TiTaSe4 (P-3m1, No. 164) by r²SCAN+D3(BJ) → heat of formation -1.1 eV atom⁻¹
sodium bisulfide (P21/m, No. 11), in the unit cell of NaHSe by HSE06+BSE → binding energy of the first direct exciton 0.686 eV, lowest optically allowed excitonic transition energy 3.275 eV, BSE refractive index at 589 nm 2.062
Ca4AgAl (P4/mmm) by r2SCAN → 3d-projected local density of states at the Fermi level per eV per calcium atom 0.74, 4d-projected local density of states at the Fermi level per eV per silver atom 0.038, 3p-projected local density of states at the Fermi level per eV per aluminum atom 0.68
NaCl-type strontium monoselenide by optB86b-vdW → heat of formation -2.2 eV atom⁻¹; vs experimental value: formation enthalpy -385.8 kJ/mol (298 K)